Na3Ca3P2Sb (P-62m); r2SCAN+D4; cell volume (Z = 1) 219.4 Å³
CGeLaPd (P4/nmm, No. 129); optPBE-vdW; cell volume 150.5 Å³; number of formula units Z 2
rutile titanium dioxide (P4_2/mnm, No. 136); MACE-MPA-0 (machine-learned potential); cell volume (Z = 2) 64.08 Å³
half-Heusler TiCoSb (F-43m); PET-OMAD-S (machine-learned potential); cell volume 196.9 Å³; number of formula units Z 4